With rVV10, we obtain for Ge₃Sb₂S₆ (space group R3m, #160) a unit cell volume (hexagonal axes) of 777.5 Å³, a number of atoms in the cell of 33 and a volume per atom of 23.56 Å³.
With GGA-PBE, we obtain for Nb₂ZrTiO₈ (space group I4̄2m, #121) a unit cell volume (24 atoms) of 261.4 Å³ and a volume per atom of 10.89 Å³.
Calculations on La4N3 (space group R-3m) with rev-vdW-DF2 yield a unit cell volume (hexagonal axes, 21 atoms) of 452.6 Å³.
Calculations on Fe₂AuAs (space group Pnma, #62) with r2SCAN+rVV10 yield a unit cell volume (Z = 12) of 707.5 Å³.
Calculations on PdPt₃Se₈ (space group R3̄, #148) with MACE-MPA-0 (machine-learned potential) yield a unit cell volume (hexagonal axes) of 720.8 Å³ and a number of formula units Z of 3.
Calculations on TlRa2Cu2CmO7 (space group Pmm2) with r2SCAN+U yield a unit cell volume (13 atoms) of 200.6 Å³ and a volume per atom of 15.43 Å³.
With r²SCAN, we obtain for Mg₂HgZn₂Se₅ (space group I4̄m2, #119) a unit cell volume (20 atoms) of 507.8 Å³ and a volume per atom of 25.39 Å³.
Calculations on silica (space group C222₁, #20) with r²SCAN yield a unit cell volume (Z = 8) of 357.4 Å³.
With GGA-PBEsol, we obtain for ScLaBiTiO₆ (space group R3, #146) a unit cell volume (hexagonal axes) of 375.2 Å³, a number of atoms in the cell of 30 and a volume per atom of 12.51 Å³.
With GGA-PBE, we obtain for Mn₃Zn₂Tl (space group P4/mmm, #123) a unit cell volume of 95.13 Å³, a number of atoms in the cell of 6 and a volume per atom of 15.85 Å³.
Calculations on Ta₂Co₃Sn (space group P6₃/mmc, #194) with PET-OMat-S (machine-learned potential) yield a unit cell volume of 172.3 Å³ and a number of formula units Z of 2.
With r²SCAN, we obtain for LiBaBr3 (space group P21/m) a unit cell volume (10 atoms) of 305.9 Å³.
Calculations on Si₅C (space group I4̄m2, #119) with OFR2 yield a unit cell volume (12 atoms) of 197.1 Å³.
With r²SCAN, we obtain for Cu₂HgSiTe₂S₂ (space group C2, #5) a unit cell volume of 372.6 Å³ and a number of atoms in the cell of 16.
With r2SCAN+rVV10, we obtain for potassium pentavanadate (space group P1̄, #2) a unit cell volume of 648.1 Å³ and a number of formula units Z of 2.
Calculations on InGa3P4 (space group P-4m2) with SCAN yield a unit cell volume of 171.7 Å³ and a number of formula units Z of 1.
With HSE, we obtain for CuGaSiSe4 (space group I-4) a unit cell volume of 330.4 Å³ and a number of formula units Z of 2.
Calculations on TiWTaC₃ (space group P3m1, #156) with N12 yield a unit cell volume (Z = 1) of 60.87 Å³.
With LC-ωPBE, we obtain for BaCu2S2 (space group I41/amd) a unit cell volume (20 atoms) of 498.7 Å³.
With EAM (force field), we obtain for Pt2NiCu3 (space group P-3m1) a unit cell volume (Z = 1) of 74.87 Å³.
With rev-vdW-DF2, we obtain for CaNi₂Sb₂O₄Se₂ (space group I4/mmm, #139) a unit cell volume (22 atoms) of 361.7 Å³.
Calculations on Mg2Ni9Ga8 (space group P6/mmm) with r²SCAN yield a unit cell volume of 254.0 Å³ and a number of atoms in the cell of 19.
With r2SCAN+rVV10, we obtain for Rb₂ZnSnTe₄ (space group I4̄2m, #121) a unit cell volume of 554.2 Å³, a number of formula units Z of 2 and a volume per atom of 34.64 Å³.
Calculations on cesium sulfide (space group P6₃/mmc, #194) with r2SCAN+rVV10 yield a unit cell volume (6 atoms) of 221.1 Å³ and a volume per atom of 36.85 Å³.
With GGA-PBEsol, we obtain for Pb₃ZnSTe₂Se (space group Pm, #6) a unit cell volume of 236.1 Å³ and a number of atoms in the cell of 8.
With GGA-PBEsol, we obtain for Pd₅Ag₂Au₂Sn₃ (space group Imm2, #44) a unit cell volume of 404.0 Å³ and a number of formula units Z of 2.
With HSE12s, we obtain for BaMg₂Au₂ (space group I4/mmm, #139) a unit cell volume (Z = 2) of 257.6 Å³ and a volume per atom of 25.76 Å³.
Calculations on BaRh₂AsP (space group P4/nmm, #129) with r²SCAN yield a unit cell volume of 206.0 Å³ and a number of formula units Z of 2.
With r²SCAN, we obtain for MoGeO₂ (space group R3̄m, #166) a unit cell volume (hexagonal axes) of 141.7 Å³ and a number of formula units Z of 3.
With LDA, we obtain for CaPd₄O₈ (space group R3̄m, #166) a unit cell volume (hexagonal axes) of 522.8 Å³, a number of formula units Z of 3 and a volume per atom of 13.40 Å³.
With PET-OMAD-S (machine-learned potential), we obtain for tungsten trisulfide (space group Pm3̄m, #221) a unit cell volume (Z = 1) of 99.92 Å³.
Calculations on MnRh4Zn5 (space group C2/m) with r²SCAN yield a unit cell volume of 269.6 Å³ and a number of formula units Z of 2.